First-principles data

When Rb2SrPb2S4 (space group #12) is calculated with r2SCAN+rVV10, the formation energy from the elements is -1.26 eV atom⁻¹.

We ran BLYP on NaMg2AlS4 (space group #121) (remark: doubtful: it includes the strain energy of another functional's geometry) and found that its formation energy from the elements is -1.50 eV atom⁻¹.

When wurtzite BeO (space group P63mc) is calculated with DFT (r2SCAN), the formation energy from the elements is -2.97 eV atom⁻¹. As measured, it has a formation enthalpy of -145.7 kcal/mol, or -3.159 eV/atom (bromellite).

When V5Ru (space group #65) is calculated with RPA@r2SCAN, the formation energy from the elements is -0.24 eV atom⁻¹.

We ran r2SCAN+U on V(OH)3 (space group #2) and found that its formation energy from the elements is -1.63 eV atom⁻¹.

When Co8Fe4Si3Ge (space group Pm-3m) is calculated with LAK, the formation energy from the elements is -0.32 eV atom⁻¹.

We ran r2SCAN+rVV10 on Tl2HfCl4F2 (space group #12) and found that its formation energy from the elements is -2.29 eV atom⁻¹.

We ran hybrid DFT (HSE06) on Cu4B4TeSe7 (space group P2) and found that its formation energy from the elements is -0.19 eV atom⁻¹.

We ran DFT (r2SCAN) on MgZr4N5 (space group I4/m) and found that its formation energy from the elements is -1.83 eV atom⁻¹.

We ran DFT (r2SCAN) on Ru2Rh3Pt4 (space group #12) and found that its formation energy from the elements is -0.03 eV atom⁻¹.

We ran DFT (r2SCAN) on CdSnSSe (space group #25) (remark: doubtful: it includes the strain energy of another functional's geometry) and found that its formation energy from the elements is -0.43 eV atom⁻¹.

We ran hybrid DFT (HSE06) on IrRh2Ga3 (space group #123) and found that its formation energy from the elements is -0.81 eV atom⁻¹.